{"compound": "hexagonal Er2Os3Ir intermetallic", "space_group": "P63/mmc, no. 194", "method": "r²SCAN", "shear elastic modulus [GPa]": 71, "Young's modulus E [GPa]": 194}
{"compound": "rhombohedral Hf3Bi2 intermetallic", "space_group": "R-3m, no. 166", "method": "PET-OMat-S (machine-learned potential)", "heat of formation [eV per atom]": -0.1}
{"compound": "Gd2Ni2Cu", "space_group": "Immm", "method": "r²SCAN", "calculated E_gap [eV]": 0.0}
{"compound": "rhombohedral Cr4Te3Se5", "space_group": "R3, no. 146", "method": "HSE06", "remark": "doubtful", "heat of formation [eV per atom]": -0.5}
{"compound": "tetragonal CoRu4Ir4 intermetallic", "space_group": "I4/mmm, no. 139", "method": "r²SCAN", "reflectivity (450 nm) [%]": 73, "reflectivity (550 nm) [%]": 76, "reflectivity (633 nm) [%]": 76, "reflectivity (650 nm) [%]": 77}
{"compound": "CaMn2Bi2", "space_group": "P21/m", "method": "r²SCAN", "average on-site IFC (Ca) [N/m]": 52, "average on-site IFC (Mn) [N/m]": 63, "average on-site IFC (Bi) [N/m]": 89}
{"compound": "monoclinic BiAsSe3", "space_group": "P21/m, no. 11", "method": "r2SCAN+rVV10", "average atomic basin volume of bismuth from Bader analysis [Å^3]": 23.9, "average atomic basin volume of arsenic from Bader analysis [Å^3]": 21.3, "average atomic basin volume of selenium from Bader analysis [Å^3]": 34.3}
{"compound": "rhombohedral Hg2Zn2S3Se", "space_group": "R3m, no. 160", "method": "PET-OMAD-S (machine-learned potential)", "remark": "without LO-TO splitting", "maximum zone-center phonon frequency (no LO-TO splitting) [1/cm]": 319}